DFT results

crystal, symmetry, functional, wavelength (dip in reflectance) [nm], reflectance (dip in reflectance) [%]
TiNbMoCo, F-43m, r2SCAN meta-GGA, 670, 59
VNi3Al2, P4/mmm, r2SCAN meta-GGA, 600, 45
LaYNi4, F-43m, r2SCAN meta-GGA, 670, 54
Y2Au4ZnSi3, P-4m2, r2SCAN meta-GGA, 660, 42